Computed values

With r2SCAN+rVV10, we obtain for cubic Ba8Au4AsP3 [#221] (temperature: 300) a lattice thermal conductivity κ_L in the c direction at 300 K from the phonon BTE with the r2SCAN functional of 1.14 W/m·K. Calculations on pyrochlore La2Sn2O7 (temperature: 300) with r2SCAN yield a lattice thermal conductivity κ_L in the c direction at 300 K from the phonon BTE with the r2SCAN functional of 7.06 W/m·K. Calculations on TlGe2BO6 [I41/a] (temperature: 300) with r2SCAN yield a lattice thermal conductivity κ_L in the c direction at 300 K from the phonon BTE with the r2SCAN functional of 1.10 W/m·K. Calculations on HgS [C2/c] (temperature: 300) with r2SCAN+rVV10 yield a lattice thermal conductivity κ_L in the c direction at 300 K from the phonon BTE with the r2SCAN functional of 1.49 W/m·K.